{"compound": "RbRa2Nb3O10", "space_group": "Cmc21", "method": "DFT-HSE06", "cell volume [Å³]": 998.4, "number of atoms in the cell": 64}
{"compound": "Tc5Si3", "space_group": "I4/mcm, #140", "method": "DFT-r2SCAN", "volume of the unit cell [Å³]": 425.0, "number of atoms in the cell": 32, "volume per atom [Å³]": 13.28}
{"compound": "Sc4AuCu2Ga", "space_group": "R-3m, #166", "method": "HSEsol", "volume of the unit cell (hexagonal axes, 24 atoms) [Å³]": 426.9}
{"compound": "alpha-potassium hydrogen difluoride", "space_group": "I4/mcm, #140", "method": "MACE-MPA-0 (a learned potential that was trained on PBE), at its own relaxed structure and not DFT's", "cell volume V [Å³]": 231.0, "number of atoms in the cell": 16, "volume per atom [Å³]": 14.44}
{"compound": "Ti8C2N3", "space_group": "C2/m, #12", "method": "DFT-r2SCAN", "cell volume V [Å³]": 309.1, "number of atoms in the cell": 26, "volume per atom [Å³]": 11.89}
{"compound": "Y2Se3 (yttrium sesquiselenide)", "space_group": "P-3m1, #164", "method": "r2SCAN+rVV10", "volume of the conventional unit cell (Z = 1) [Å³]": 142.6}
{"compound": "CaPt5In2", "space_group": "I4/mmm, #139", "method": "DFT-r2SCAN", "unit cell volume (Z = 2) [Å³]": 277.1, "volume per atom [Å³]": 17.32}
{"compound": "CaIr4Si2", "space_group": "P42/mnm, #136", "method": "DFT-r2SCAN", "unit-cell volume [Å³]": 219.7, "number of formula units Z": 2}